Simulation summary

La2Mn2Ge2N (C2/m, #12); DFT (r2SCAN); elastic tensor component C11 174 GPa; elastic tensor component C12 32.7 GPa; elastic tensor component C13 37.0 GPa; elastic tensor component C22 167 GPa; elastic tensor component C23 66.2 GPa; elastic tensor component C33 132 GPa
Sc6WTe2 (P-62m, #189); DFT (r2SCAN); elastic tensor component C11 119 GPa; elastic tensor component C12 53.6 GPa; elastic tensor component C13 44.6 GPa; elastic tensor component C33 91.9 GPa; elastic tensor component C44 54.1 GPa
CsSr2Cr2F11 (I4/mmm); r²SCAN+U; elastic tensor component C11 58.2 GPa; elastic tensor component C12 32.6 GPa; elastic tensor component C13 46.3 GPa; elastic tensor component C33 93.4 GPa; elastic tensor component C44 13.7 GPa; elastic tensor component C66 31.5 GPa
Ta3Nb2Al (Cmmm); DFT (r2SCAN); elastic tensor component C11 241 GPa; elastic tensor component C12 140 GPa; elastic tensor component C13 153 GPa; elastic tensor component C22 255 GPa; elastic tensor component C23 152 GPa; elastic tensor component C33 241 GPa
Ta5WRu4 (P4/mmm, #123); DFT (r2SCAN); elastic tensor component C11 331 GPa; elastic tensor component C12 255 GPa; elastic tensor component C13 201 GPa; elastic tensor component C33 383 GPa; elastic tensor component C44 91.8 GPa; elastic tensor component C66 90.7 GPa
Ca4MgAu (F-43m); DFT (r2SCAN); elastic tensor component C11 46.0 GPa; elastic tensor component C12 20.9 GPa; elastic tensor component C44 10.3 GPa
LiAsSe2 (Cc, #9); DFT (r2SCAN); elastic tensor component C44 11.2 GPa; elastic tensor component C55 19.1 GPa; elastic tensor component C66 12.6 GPa; elastic tensor component C15 0.6 GPa; elastic tensor component C25 0.8 GPa; elastic tensor component C35 -8.0 GPa
CuAl8 (I4/mmm, #139); DFT (r2SCAN); elastic tensor component C11 168 GPa; elastic tensor component C12 54.0 GPa; elastic tensor component C13 76.0 GPa; elastic tensor component C33 147 GPa; elastic tensor component C44 56.8 GPa; elastic tensor component C66 49.1 GPa
Zr2NbC2 (C2/m, #12); DFT (r2SCAN); elastic tensor component C46 -8.2 GPa
Ca2La3Sn3 (P63/mcm, #193); DFT (r2SCAN); elastic tensor component C11 99.7 GPa; elastic tensor component C12 33.1 GPa; elastic tensor component C13 15.7 GPa; elastic tensor component C33 80.0 GPa; elastic tensor component C44 25.6 GPa
Sr8Rh2P (C2/m); DFT (r2SCAN); elastic tensor component C46 3.2 GPa
InAlSeS2 (Cmc21); r²SCAN+rVV10; elastic tensor component C44 10.9 GPa; elastic tensor component C55 28.1 GPa; elastic tensor component C66 12.7 GPa
CrMnSb2 (P-3m1, #164); DFT (r2SCAN); elastic tensor component C11 108 GPa; elastic tensor component C12 51.4 GPa; elastic tensor component C13 44.1 GPa; elastic tensor component C33 101 GPa; elastic tensor component C44 52.9 GPa; elastic tensor component C14 -3.2 GPa
Ti3InN (Cmmm, #65); DFT (r2SCAN); elastic tensor component C55 78.9 GPa; elastic tensor component C66 93.3 GPa
ZrTi2Pd4Sb4 (Pm); DFT (r2SCAN); elastic tensor component C44 45.0 GPa; elastic tensor component C55 37.7 GPa; elastic tensor component C66 40.8 GPa; elastic tensor component C15 2.4 GPa; elastic tensor component C25 5.9 GPa; elastic tensor component C35 2.1 GPa
NiPdGaF6 (C2/c, #15); r²SCAN+U; elastic tensor component C11 121 GPa; elastic tensor component C12 68.5 GPa; elastic tensor component C13 44.4 GPa; elastic tensor component C22 106 GPa; elastic tensor component C23 36.7 GPa; elastic tensor component C33 52.9 GPa
Sr2CoWO6 (P21/c); r²SCAN+U; elastic tensor component C46 -0.7 GPa
Y6GeP2S3 (C2/m, #12); DFT (r2SCAN); elastic tensor component C11 193 GPa; elastic tensor component C12 32.5 GPa; elastic tensor component C13 33.5 GPa; elastic tensor component C22 165 GPa; elastic tensor component C23 68.5 GPa; elastic tensor component C33 159 GPa
C12H8O4 (P-1); r²SCAN+rVV10; elastic tensor component C24 -21.8 GPa; elastic tensor component C25 10.0 GPa; elastic tensor component C26 -9.0 GPa; elastic tensor component C34 -63.2 GPa; elastic tensor component C35 31.1 GPa; elastic tensor component C36 -26.3 GPa
BaCo2In3 (Cmcm, #63); DFT (r2SCAN); elastic tensor component C11 92.9 GPa; elastic tensor component C12 40.2 GPa; elastic tensor component C13 40.8 GPa; elastic tensor component C22 105 GPa; elastic tensor component C23 33.4 GPa; elastic tensor component C33 120 GPa
ScMg2Ag3 (P4/mmm, #123); DFT (r2SCAN); elastic tensor component C11 88.2 GPa; elastic tensor component C12 56.5 GPa; elastic tensor component C13 73.4 GPa; elastic tensor component C33 86.1 GPa; elastic tensor component C44 49.7 GPa; elastic tensor component C66 52.4 GPa
Sr2Ag5Ga3 (P-4m2); DFT (r2SCAN); elastic tensor component C11 85.1 GPa; elastic tensor component C12 36.9 GPa; elastic tensor component C13 53.6 GPa; elastic tensor component C33 95.6 GPa; elastic tensor component C44 22.7 GPa; elastic tensor component C66 22.4 GPa
Sc2AlSnC (P4/mmm, #123); DFT (r2SCAN); elastic tensor component C11 209 GPa; elastic tensor component C12 49.2 GPa; elastic tensor component C13 68.5 GPa; elastic tensor component C33 201 GPa; elastic tensor component C44 83.2 GPa; elastic tensor component C66 42.3 GPa
distrontium stannate (Sr2SnO4) (Pbam, #55); DFT (r2SCAN); elastic tensor component C11 213 GPa; elastic tensor component C12 91.7 GPa; elastic tensor component C13 54.6 GPa; elastic tensor component C22 166 GPa; elastic tensor component C23 80.1 GPa; elastic tensor component C33 214 GPa